Crystal, Symmetry, Theory, Result
Ba2HgWO6, I4/m, HSEsol, net magnetic moment 0.00 μB per formula unit
Pb15NiS32, I4, HSEsol, magnetic moment per formula unit 0.00 μB
Mg2In2Te5, P-3m1, r2SCAN+rVV10, total spin moment per formula unit 0.00 μB
ZrBr, R-3m, GGA-PBE, total spin moment 0.00 μB/formula unit
lead chloride, Fm-3m, HSE06, magnetic moment 0.00 μB per formula unit
rhombohedral silver bismuth selenide, -, r2SCAN+rVV10, magnetic moment 0.00 μB/formula unit
GaOF, P41212, r²SCAN, total magnetic moment 0.00 μB per formula unit
Heusler Ni2MnSn, Fm-3m, r²SCAN, net moment 4.35 μB per formula unit